DFT results

We ran r2SCAN on ordered K₀.₆Na₀.₄Br (space group I4/mmm) (in the K₃In₂Br₅ lattice) and found that its computed smallest direct gap is 4.548 eV.
When Cs3TaO2S2 (space group Imm2) is calculated with DSH, the computed smallest direct gap is 5.615 eV.
When CuAg₂PTe₄ (space group I4̄) is calculated with r2SCAN (remark: doubtful: the gap is so narrow that the bands may be crossed or inverted), the computed smallest direct gap is 0.048 eV.
We ran HISS on the (112̄0) face of ordered Ga₀.₂₅Al₀.₇₅As₀.₇₅Sb₀.₂₅ (space group P3m1) (t_film = 6.1 Å) and found that its computed smallest direct gap is 1.506 eV.
We ran HSE06 on ZnBe₃S₂Se₂ (space group R3m) and found that its computed smallest direct gap is 3.817 eV.
We ran HISS on a thin (112̄0)-oriented layer of TlYGeBr₆ (thickness ≈ 14 Å, indices referred to the ordered cell, I substituted for the outermost Br) and found that its computed smallest direct gap is 4.142 eV.
We ran r²SCAN+rVV10 on C8H26In2N4 (space group P-1) and found that its computed smallest direct gap is 3.039 eV.
We ran vdW-DF2 on Mg₆Te₅Se (space group C2/m) and found that its computed smallest direct gap is 0.392 eV.
When the (100) face of AlGaSrS₄ (space group P4/nbm) (t_film = 11.0 Å) is calculated with HSE06, the computed smallest direct gap is 3.998 eV.
We ran HSE06 on wurtzite zinc sulfide ([0001]–[112̄0] shear strain: +4.5%) and found that its computed smallest direct gap is 3.381 eV. As measured, unstrained ZnS (2H, P63mc) has a band gap of 3.91 eV (2 K, gap at Gamma).
We ran r2SCAN on Sc2InN3 (space group P-3m1) (at 4 GPa) and found that its computed smallest direct gap is 2.485 eV.
When Al₂HfF₈ (space group C2/m) (under biaxial strain of +1% in the (010) plane) is calculated with GW (G₀W₀@HSE06), the computed smallest direct gap is 6.718 eV.
When the (010) face of KCNSe (space group P2₁/c) (t_film = 7.5 Å) is calculated with r²SCAN+D3(BJ)-ATM, the computed smallest direct gap is 4.472 eV.
We ran HSE12 on Cd₃Mg₃SeTe₅ (space group P3m1) and found that its computed smallest direct gap is 2.318 eV.
When KInCl2 (space group R-3m) is calculated with DD-RSH-CAM, the computed smallest direct gap is 3.420 eV.
We ran HSE06+D3 on C₅H₁₁NO₅ (space group Cc) (under 4 GPa) and found that its computed smallest direct gap is 6.782 eV.